Computed values

crystal; symmetry; theory; remark; maximum atomic magnetic moment μ_max [μB]; J_s [T]; FM stabilisation energy against the most favourable competing order [meV per magnetic atom]
BaNdFe2O5; P4/mmm; r2SCAN+U; 4f moments left out; 3.70; 0.00; -120
K2Fe6O11; P1; r2SCAN+U; -; 3.87; 0.00; -213